Within r2SCAN, CaCu₄O₃ (No. 7) is found to have a volume of the unit cell (80 atoms) of 913.6 Å³.
Ru₂CoNiAl₄ (No. 99) was studied in r2SCAN, where its volume of the unit cell equals 99.68 Å³ and its number of atoms in the cell equals 8.
Within PBEsol+SOC, hexagonal close-packed Ir is found to have a volume of the unit cell (2 atoms) of 28.26 Å³.
WRuNi₂ (No. 139) was studied in r2SCAN, where its volume of the unit cell equals 99.88 Å³, its number of formula units Z equals 2 and its volume per atom equals 12.49 Å³.
Ga₆AsP₅ (No. 21) was studied in GFN1-xTB (tight binding), where its volume of the unit cell equals 545.3 Å³ and its number of formula units Z equals 2.
Within PET-OMat-S (machine-learned potential), BeAl₂SiN₄ (No. 121) is found to have a volume of the unit cell of 153.4 Å³ and a number of formula units Z of 2.
RbICl₂ (No. 194) was studied in LDA, where its volume of the unit cell (Z = 2) equals 334.2 Å³.
Within PBEsol, Ba₂Zn (No. 140) is found to have a volume of the unit cell of 482.6 Å³ and a number of formula units Z of 4.
LiGaW₂O₈ (No. 13) was studied in PBEsol, where its volume of the unit cell (Z = 2) equals 257.5 Å³.
Nb₅Pt₃ (No. 65) was studied in r²SCAN+SOC, where its volume of the unit cell (16 atoms) equals 268.6 Å³.
La₂MgO₄ (No. 138) was studied in r2SCAN, where its volume of the unit cell equals 385.8 Å³ and its number of atoms in the cell equals 28.
Within MACE-MPA-0 (machine-learned potential), Al₂In₄N₄SbP (No. 8) is found to have a volume of the unit cell (24 atoms) of 431.2 Å³ and a volume per atom of 17.97 Å³.
Cd2ZnSe3 (P3m1) was studied in r²SCAN+SOC, where its volume of the unit cell equals 160.4 Å³ and its number of atoms in the cell equals 6.
IrSi₂ (No. 225) was studied in HSE06, where its volume of the unit cell equals 181.7 Å³ and its number of atoms in the cell equals 12.
MnAu₈Zn₅ (No. 82) was studied in r2SCAN, where its volume of the unit cell (28 atoms) equals 476.0 Å³ and its volume per atom equals 17.00 Å³.
Within r2SCAN, TlCuZrSe₃ (No. 63) is found to have a volume of the unit cell of 578.9 Å³, a number of atoms in the cell of 24 and a volume per atom of 24.12 Å³.
Within PET-OMat-S (machine-learned potential), WMoGeSi₃ (No. 38) is found to have a volume of the unit cell of 168.4 Å³ and a number of formula units Z of 2.
Within r2SCAN, Zr₂V₃W (No. 166) is found to have a volume of the unit cell (hexagonal axes) of 305.5 Å³ and a number of formula units Z of 3.
Within r2SCAN, LaIrIn₄ (No. 51) is found to have a volume of the unit cell of 283.2 Å³ and a number of atoms in the cell of 12.
Within PBEsol, NaLiCr₂F₈ (No. 71) is found to have a volume of the unit cell of 284.0 Å³, a number of atoms in the cell of 24 and a volume per atom of 11.83 Å³.
Within r2SCAN, Sc₄Ti₄Si₃Ge (No. 107) is found to have a volume of the unit cell of 437.1 Å³ and a number of atoms in the cell of 24.
Within HSE06, Hg₂NiTeO₆ (No. 148) is found to have a volume of the unit cell (hexagonal axes, Z = 3) of 355.2 Å³ and a volume per atom of 11.84 Å³.
Within r2SCAN, AgCu₂AsS₄ (No. 82) is found to have a volume of the unit cell (Z = 2) of 312.6 Å³ and a volume per atom of 19.54 Å³.
IrCo (No. 166) was studied in PET-OMat-S (machine-learned potential), where its volume of the unit cell (hexagonal axes) equals 77.44 Å³ and its number of atoms in the cell equals 6.